- Sc2SeS2 (Immm): HSE06 unit cell volume (10 atoms) 228.0 Å³, volume per atom 22.80 Å³
- Si3As4 (P-43m): PBE conventional cell volume 155.1 Å³, number of atoms in the cell 7
- HfCuGeSi (P4/nmm): PBEsol cell volume (Z = 2) 123.4 Å³
- actinium phosphide (AcP) (P63/mmc): HSE06 conventional cell volume (Z = 14) 873.3 Å³
- ordered Hf0.5Ti1.5SiC3 (P3m1): PET-MAD-S 1.6 (machine-learned potential) unit cell volume (12 atoms) 151.1 Å³
- CsRh4Pd6Zn4As4 (P4/mmm): r2SCAN+rVV10 volume of the conventional unit cell 324.3 Å³, number of atoms in the cell 19, volume per atom 17.07 Å³
- NiBi2Se (R-3m): PBEsol cell volume (hexagonal axes) 851.0 Å³, number of atoms in the cell 36
- copper (Cu) (Fm-3m): r²SCAN cell volume V (4 atoms) 45.76 Å³, volume per atom 11.44 Å³
- Ag2BeGeS4 (Pc): HSE06 volume of the conventional unit cell (16 atoms) 319.8 Å³
- silver(II) sulfate (AgSO4) (I-4): LDA unit cell volume (Z = 2) 153.4 Å³
- zirconium diselenide (ZrSe2) (P-3m1): LDA cell volume (3 atoms) 71.15 Å³, volume per atom 23.72 Å³
- alpha-strontium metasilicate: PBE+D3 volume of the unit cell 896.4 Å³, number of atoms in the cell 60
- ReTe2 (R3m): rev-vdW-DF2 unit cell volume (hexagonal axes, Z = 3) 234.1 Å³, volume per atom 26.01 Å³
- PbSnTe2 (P4/mmm): PBEsol cell volume V 129.2 Å³, number of atoms in the cell 4
- Pt4AgZn3 (I4/mmm): SevenNet-l3i5 (machine-learned potential) conventional cell volume 243.2 Å³, number of formula units Z 2
- ordered Hg0.75Mg0.25Se (R3m): LDA volume of the conventional unit cell (hexagonal axes) 662.3 Å³, number of atoms in the cell 24